DFT results

HfSiO₄ (space group I4₁/amd, No. 141), vacancy–fluorine defect pair (V_Si–F_O) / PBE0 (remark: F_O–v_Si can rearrange into a lower defect) / metastable (2-/3-) CTL above the VBM 3.17 eV
Ge₃Se₂S (space group C2/m, No. 12), holes / HSE06 + SOC / S (900 K, doping 1e+18 cm⁻³) 95 μV K⁻¹ / S (900 K, doping 1e+19 cm⁻³) 174 μV K⁻¹ / S (900 K, doping 1e+20 cm⁻³) 124 μV K⁻¹
monoclinic HfO2 (space group P21/c), In on Hf's site next to interstitial Li / HSE06 hybrid DFT (remark: some electrons of In_Hf–Li_i(-2) may be the host's own) / (0/2-) CTL above the VBM 5.54 eV / (0/2-) CTL below the CBM 0.15 eV
KPbMoF₆ (space group P-31c, No. 163) / HSE06 hybrid DFT / magnitude of the largest Mo magnetic moment within atomic spheres 1.76 Bohr magnetons
Mg2HgZn2Se5 (space group I-4m2), (100) surface, ending in Mg2HgZn2Se5 over Mg2HgZn2Se5 / r²SCAN+rVV10 / surface energy σ 0.5 J m⁻²
YSc₁₂Zr₅ (space group C2/m, No. 12) / r2SCAN meta-GGA / partial DOS of Y 4d states at EF per eV and Y atom 0.90 / partial DOS of Sc 3d states at EF per eV and Sc atom 0.83 / partial DOS of Zr 4d states at EF per eV and Zr atom 1.06
GaTi₅S₈ (space group C2/m, No. 12) / r2SCAN meta-GGA / mean Bader atomic volume of gallium 24.2 Å³ / mean Bader atomic volume of titanium 9.2 Å³ / mean Bader atomic volume of sulfur 23.7 Å³
Mg₂C₃ (space group Pnnm, No. 58), magnesium-site vacancy, defect formation energy minimized over growth conditions / r²SCAN with HSE06 band edges / E_f(q = -2, EF = E_VBM) 5.53 eV
ordered In₀.₇₅Al₀.₂₅N(010) (space group Cm, No. 8) / r2SCAN meta-GGA / surface energy σ 1.5 J m⁻²
F-43m AlP(111)A on F-43m GaP(111)B, fit 3 / r²SCAN+rVV10 with HSE06 band edges (remark: not checked against measurements) / valence band offset Ev(AlP) − Ev(GaP) -0.65 eV / conduction band offset Ec(AlP) − Ec(GaP) -0.60 eV; vs experiment: the interface of AlP with GaP (zincblende): valence band offset = 0.55 eV (GaP's edge is the higher)
Mn₂GaB₂ (space group Cmmm, No. 65) / r2SCAN meta-GGA / Im ε_inter at ħω = 0.5 eV 40 / Im ε_inter at ħω = 0.75 eV 34 / Im ε_inter at ħω = 1 eV 28 / Im ε_inter at ħω = 1.25 eV 22 / Im ε_inter at ħω = 1.5 eV 18 / Im ε_inter at ħω = 2 eV 14
Ta3Mo2Au (space group P4/mmm) / r2SCAN meta-GGA / principal EFG component Vzz at the Mo site 3.19 ×10²¹ V/m² / ηQ(Mo) 0.00 / magnitude of CQ(Mo) 1.70 MHz / highest NQR transition frequency for Mo 0.509 MHz
zinc-blende InSb, external pressure of 1 GPa / B1WC / theoretical Eg^dir 0.460 eV; vs experiment: InSb (sphalerite, F-43m) at ambient pressure: band gap = 0.18 eV (at Γ)
CoGe₂ (space group C2/m, No. 12) / r2SCAN meta-GGA / Im ε_inter at ħω = 0.5 eV 33 / Im ε_inter at ħω = 0.75 eV 24 / Im ε_inter at ħω = 1 eV 21 / Im ε_inter at ħω = 1.25 eV 19 / Im ε_inter at ħω = 1.5 eV 21 / Im ε_inter at ħω = 2 eV 25
GeSn2Zn3O6 (space group P4mm), on the lattice of CdSn2Zn3O6 / HSE06 hybrid DFT / theoretical band gap Eg 2.4 eV
Cr₅CoIr₆ (space group Immm, No. 71) / r2SCAN meta-GGA / partial DOS of Cr 3d states at EF per eV and Cr atom 0.74 / partial DOS of Co 3d states at EF per eV and Co atom 0.72 / partial DOS of Ir 5d states at EF per eV and Ir atom 0.62
MgCuAl (space group Imma, No. 74) / HSE06 hybrid DFT / density of electronic states g(E) within roughly 0.2 eV on either side of the Fermi level 0.201 states/eV per atom
C₂₁H₁₃ClO (space group P-1, No. 2) / r²SCAN+rVV10 shifted to the HSE06 gap / refractive index n at 34° from [100] (λ = 589 nm) 1.71 / n(589 nm) at 52° from the b axis 2.13 / n at 589 nm along the indicatrix axis 30° from the crystallographic c axis 2.53
Ag₅F₇ (space group P-1, No. 2) / r2SCAN meta-GGA / C11 74.3 GPa / C12 69.1 GPa / C13 55.9 GPa / C22 81.3 GPa / C23 60.0 GPa / C33 88.3 GPa
Y3FeSi3 (space group C2/m) / r2SCAN meta-GGA / net magnetic moment μ 0.0 μ_B/atom
Ca₅Ga₂As₆ (space group Pbam, No. 55), gallium-site vacancy, defect formation energy minimized over growth conditions / r²SCAN with HSE06 band edges (remark: further charges may be stable) / defect formation energy E^f for a mid-gap Fermi level 1.80 eV
CaNb₂N₄ (space group Cmcm, No. 63) / r2SCAN meta-GGA / mean Bader atomic volume of calcium 11.1 Å³ / mean Bader atomic volume of niobium 9.9 Å³ / mean Bader atomic volume of nitrogen 13.2 Å³
1T-GeS₂ (space group P-3m1, No. 164) / r²SCAN+rVV10 / net magnetic moment μ 0.0 μ_B/atom
Sc₃Au₂Ga₃ (space group P-62m, No. 189) / r2SCAN meta-GGA / magnitude of CQ(Ga) 26.7 MHz / highest NQR transition frequency for Ga 13.4 MHz